Calculated properties

At the PBEsol level, Va_La^× in tetragonal La2Ir3PdSi4 (space group P-4m2, no. 115) (30-atom supercell, referenced to the pure elements) shows a formation energy E_f of 4.7 eV.
At the r2SCAN+rVV10 level, rhombohedral Na2TlPbCl6 (space group R3, no. 146) shows an E_hull of 85 meV per atom, a cohesive energy of 3.09 eV atom⁻¹, a density ρ of 4.06 g/cm³ and a formation energy E_f calculated with spin–orbit coupling (SOC) of -1.484 eV atom⁻¹.
At the r2SCAN+U level, Rb2MnF4 (space group I4/mmm) shows a phonon contribution to the Helmholtz free energy (T = 50 K) of 33 meV per atom, a phonon contribution to the Helmholtz free energy (T = 100 K) of 28 meV per atom, a phonon contribution to the Helmholtz free energy (T = 200 K) of 9 meV per atom, a phonon contribution to the Helmholtz free energy (T = 298 K) of -22 meV per atom, a phonon contribution to the Helmholtz free energy (T = 600 K) of -157 meV per atom and a phonon contribution to the Helmholtz free energy (T = 1000 K) of -396 meV per atom.
At the r2SCAN level, monoclinic Ta2Nb9 (space group C2/m, no. 12) shows an elastic modulus c44 of 39.9 GPa, an elastic modulus c55 of 48.2 GPa, an elastic modulus c66 of 39.4 GPa, an elastic modulus c15 of 11.1 GPa, an elastic modulus c25 of -18.9 GPa and an elastic modulus c35 of 6.9 GPa.
According to r2SCAN, monoclinic ScMgAu4 (space group C2/m, no. 12) (remark: metallic, and in good metals electrons carry most of the heat) has a bulk-to-shear modulus ratio of 3.17, a compressional wave velocity of 3.54 km/s, a transverse acoustic velocity of 1.67 km/s, an average sound velocity of 1.88 km/s, a θ_Debye of 213 K and a minimum lattice thermal conductivity of 0.56 W/mK.
At the r2SCAN level, cubic LiPtIn2 (space group Fm-3m, no. 225) shows a lightness (L*) of 73, a CIE a* of -6, a b* value of -5 and a C* value in CIELAB color space of 8.
At the r2SCAN+rVV10 level, tetragonal Cu6AlGe (space group P4/mmm, no. 123) (cell parameters taken from Cu6InGe) shows a N(E) within ~0.2 eV of EF of 0.299 states/eV per atom.
According to r2SCAN, orthorhombic FeCo2Sn3 (space group Pmma, no. 51) has a shear modulus of 52.6 GPa, an elastic modulus of 135 GPa, a Poisson's ratio of 0.28, a density ρ of 8.37 g/cm³, an incompressibility K of 101 GPa and a universal elastic anisotropy index of 0.47.
At the r2SCAN level, V2In (space group I4/mmm) (-3% biaxial strain in the (001) plane) shows a N(E) within ~0.2 eV of EF of 0.598 states/eV per atom, a Fermi-surface average of vF of 4.025 10⁵ m/s and an average in-plane stress (tensile positive) of -9.256 GPa.
According to r2SCAN, the (100) facet of monoclinic GaGeO3 (space group C2/c, no. 15) has an E_surf of 0.3 J m⁻².
According to r2SCAN+rVV10, the (100) surface of Tl2ZnSnS4 (space group I-42m) has an E_surf of 0.3 J m⁻².
At the r2SCAN level, trigonal ScTiRuO6 (space group P-31c, no. 163) shows an O 2p orbital occupancy per atom of 4.9 and an occupied O 2p band center relative to the valence band maximum of -3.07 eV.
At the dielectric-dependent PBE0 level, the a-Al0.8Mg0.2O1.4/Ge insulator-semiconductor interface (remark: a learned potential made the glass; this method failed its lab check) shows a calculated insulator bandgap Eg of 6.982 eV.
At the r2SCAN level, orthorhombic Zr2Cu2Sn (space group Cmmm, no. 65) shows an average QTAIM atomic volume of Zr of 15.7 Å3, an average QTAIM atomic volume of Cu of 16.2 Å3 and an average QTAIM atomic volume of Sn of 25.9 Å3.
According to r2SCAN, MgZn2Se2Te (space group Cm) has a V/N of 26 A^3/atom.
At the HSE06 level, ilmenite-type ZnGeO3 shows a formation energy of -1.7 eV atom⁻¹.
According to r2SCAN, Va_N^× in tetragonal Ti6CN2 (space group P4_2/mnm, no. 136) (N-rich) has an unrelaxed defect formation energy of 4.96 eV and a variation of the total magnetic moment of 0.0 Bohr magnetons.
According to PET-OMAD-S (machine-learned potential), W4Si3Ge5 (space group Imm2) (at 5 GPa) has a lowest optical phonon frequency at Γ (imaginary shown as negative) of 137.9 cm-1.
According to r2SCAN, orthorhombic CaCo2PtSi2 (space group Imma, no. 74) has a DOS at EF with SOC of 0.17 per eV per atom and a SOC-corrected cohesive energy of 4.97 eV atom⁻¹.
According to HSE06, 4H-GeC (space group P63mc) has a conduction-band effective mass of 0.35 m_0.
According to r2SCAN, tetragonal V5MnFe4 (space group P4/mmm, no. 123) (remark: doubtful) has a lowest optical phonon frequency at Γ (imaginary shown as negative) of 84.20 cm-1.
At the r2SCAN+rVV10 with HSE06 band edges level, cubic LaAlO3 (110) on top of AlSb (110) shows a hole barrier from the film into the substrate of -3.52 eV and an electron barrier from the substrate into the film of -0.206 eV.
According to r2SCAN, K2Ca(SO4)2·H2O (space group P21/m) has a calculated band gap of 6.3 eV.
According to r2SCAN, HfFe4B (space group P6/mmm) has an optical absorption per unit volume of a small spherical particle in water between 400 and 700 nm of 14 μm²/μm³ and an optical absorption per unit volume of a small spherical particle in water between 700 and 1350 nm of 4.4 μm²/μm³.